[r2SCAN shifted to the HSE06 gap] Pa2NpO7 [No. 166]: direct-transition absorption onset at α = 1 × 10⁴ cm⁻¹ = 3.26 eV, calculated absorption threshold measured from the band-gap energy = 0.09 eV, direct-transition absorption onset at α = 10 × 10⁴ cm⁻¹ = 3.49 eV, α at 589 nm (direct transitions only) = 0.00 per μm, theoretical maximum power conversion efficiency of a 0.5 μm thick solar cell from direct absorption = 2.5 %